[r²SCAN with HSE06 band edges] Ca₃MgO₄ in Cmmm, no. 65, native Mg interstitial, at the chemical potential limit most favorable to the defect (remark: further charges may be stable): formation energy with the Fermi level at midgap = 1.38 eV
[r²SCAN with HSE06 band edges] BaMgO2 in Cmcm, Al on Mg's site, in the growth that favours it most: formation energy with the Fermi level at midgap = -1.22 eV